Calculated properties

In2Au (Fm-3m) | r2SCAN-L | unit cell volume (12 atoms) 295.9 Å³